r2SCAN meta-GGA run on LaTiIr (P4/nmm), 193Ir Mössbauer spectrum finished: chemical isomer shift of Ir relative to iridium metal = 2.66 mm/s
r2SCAN+rVV10 with HSE06 band edges run on 2D heterostructure platinum ditelluride/WSTe finished: conduction band offset of PtTe₂ with respect to WSTe = -0.847 eV
r2SCAN+rVV10 with HSE06 band edges run on rhombohedral ordered ZnTe₀.₅Se₀.₅ (R3m, rhombohedral), interstitial H atom (Hᵢ) finished: no-phonon line energy for electron trapping by the defect in charge state 0 = 1.20 eV, relaxation energy E_rel (electron capture, initial charge 0) = 0.50 eV, mean phonon energy Eph for capture of an electron by the 0 charge state = 45 meV, lower bound on the electron–phonon coupling strength (Huang–Rhys S) for electron capture at defect charge 0 = 11.0, classical barrier height Eb for radiationless electron capture at defect charge 0 = 0.24 eV, free-to-bound emission peak (radiative electron capture, initial q = 0) = 0.70 eV
r2SCAN meta-GGA run on monoclinic Mg₂Ge₃O₈ (C2/m, monoclinic) finished: net magnetization = 0.00 Bohr magnetons per atom